Ta5Fe (P4/mmm), (110) surface, 9.0 Å film / PBEsol+DMFT / electronic specific-heat coefficient γ: 24.804 mJ/(mol K²)
CoSi2 (Pnnm) / PBEsol+DMFT / electronic specific-heat coefficient γ: 3.549 mJ/(mol K²); vs experiment: CoSi2 (Fm-3m): Sommerfeld coefficient 3.69 mJ/(mol K²) (low-temperature specific heat)
Zr<sub>2</sub>MoC<sub>2</sub> (P4/mbm, tetragonal) / PBEsol+DMFT / electronic specific-heat coefficient γ: 2.870 mJ/(mol K²)
CoCuAuNi2 (P4mm), 1 + 1 superlattice / PBEsol+DMFT / electronic specific-heat coefficient γ: 86.65 mJ/(mol K²)
Co<sub>3</sub>Ga (Fm-3m, cubic) / PBEsol+DMFT / electronic specific-heat coefficient γ: 75.88 mJ/(mol K²)
Cr<sub>8</sub>Co (I4/mmm, tetragonal) / PBEsol+DMFT / electronic specific-heat coefficient γ: 56.853 mJ/(mol K²)
RuAl<sub>2</sub> (I4/mmm, tetragonal), +0.75% strain applied along the [001] axis / PBEsol+DMFT / electronic specific-heat coefficient γ: 0.591 mJ/(mol K²)
Ni<sub>7</sub>Ag<sub>2</sub> (P-62m, hexagonal) / PBEsol+DMFT / electronic specific-heat coefficient γ: 211.50 mJ/(mol K²)
NbPdAl (I4mm), on the lattice of NbPdGa / PBEsol+DMFT / electronic specific-heat coefficient γ: 2.679 mJ/(mol K²)
B2 CoGa / PBEsol+DMFT / electronic specific-heat coefficient γ: 3.718 mJ/(mol K²)
HfTiCoIn (P4mm, tetragonal), +2% strain applied along the [110] axis / PBEsol+DMFT / electronic specific-heat coefficient γ: 12.516 mJ/(mol K²)
TiIn (P4/mmm, tetragonal) / PBEsol+DMFT / electronic specific-heat coefficient γ: 5.512 mJ/(mol K²)
Sr<sub>6</sub>NiPt (P312, trigonal) / PBEsol+DMFT / electronic specific-heat coefficient γ: 4.528 mJ/(mol K²)
Hf6NiGa2 (P-62m), -0.5% uniaxial strain along [0001] / PBEsol+DMFT / electronic specific-heat coefficient γ: 23.112 mJ/(mol K²)
MgPtPd<sub>4</sub> (Cmmm, orthorhombic), (010)-oriented surface, 11.6 Å thin film / PBEsol+DMFT / electronic specific-heat coefficient γ: 14.748 mJ/(mol K²)
CrRh<sub>3</sub> (Pm-3m, cubic) / PBEsol+DMFT / electronic specific-heat coefficient γ: 29.836 mJ/(mol K²)
HfZrTaNbSn2 (C2) / PBEsol+DMFT / electronic specific-heat coefficient γ: 6.672 mJ/(mol K²)
Ni8Sb2P (C2/m), on the lattice of Ni8As2P / PBEsol+DMFT / electronic specific-heat coefficient γ: 15.19 mJ/(mol K²)
Lu2TiCo3 (P2/m) / PBEsol+DMFT / electronic specific-heat coefficient γ: 20.550 mJ/(mol K²)
VSnPt<sub>2</sub>Se<sub>8</sub> (C2/m, monoclinic) / PBEsol+DMFT / electronic specific-heat coefficient γ: 47.48 mJ/(mol K²)
Pt4Au, (101) film, about 10 Å thick ({531} on the underlying cubic axes), with Pd for the outermost Pt / PBEsol+DMFT / electronic specific-heat coefficient γ: 16.900 mJ/(mol K²)
Ni<sub>3</sub>In<sub>2</sub>Te<sub>2</sub> (C2/m, monoclinic), same cell size and shape as Ni<sub>3</sub>Bi<sub>2</sub>Te<sub>2</sub> / PBEsol+DMFT / electronic specific-heat coefficient γ: 12.075 mJ/(mol K²)
MoPt (P4/mmm, tetragonal) / PBEsol+DMFT / electronic specific-heat coefficient γ: 5.224 mJ/(mol K²)
Ti<sub>4</sub>CuNi (P4/mmm, tetragonal) / PBEsol+DMFT / electronic specific-heat coefficient γ: 11.742 mJ/(mol K²)
Ti<sub>4</sub>S<sub>3</sub>O<sub>3</sub> (C2, monoclinic) / PBEsol+DMFT / electronic specific-heat coefficient γ: 26.74 mJ/(mol K²)
Mg<sub>3</sub>Co<sub>2</sub>Ga (P4/mmm, tetragonal) / PBEsol+DMFT / electronic specific-heat coefficient γ: 21.816 mJ/(mol K²)
CoPt<sub>3</sub>Ni<sub>4</sub> (Imm2, orthorhombic) / PBEsol+DMFT / electronic specific-heat coefficient γ: 107.52 mJ/(mol K²)
SrMgNi<sub>2</sub>Si<sub>2</sub> (P-3m1, trigonal) / PBEsol+DMFT / electronic specific-heat coefficient γ: 6.684 mJ/(mol K²)
ZrV<sub>2</sub>S (Cmcm, orthorhombic), same cell size and shape as ZrTi<sub>2</sub>S / PBEsol+DMFT / electronic specific-heat coefficient γ: 6.508 mJ/(mol K²)
Co<sub>2</sub>PdNi<sub>2</sub> (C2/m, monoclinic) / PBEsol+DMFT / electronic specific-heat coefficient γ: 135.40 mJ/(mol K²)
CoNi2 (C2/m), -3% uniaxial strain along [010], other dimensions held / PBEsol+DMFT / electronic specific-heat coefficient γ: 52.20 mJ/(mol K²)
Rh<sub>3</sub>Ni<sub>4</sub> (I4/mmm, tetragonal) / PBEsol+DMFT / electronic specific-heat coefficient γ: 61.593 mJ/(mol K²)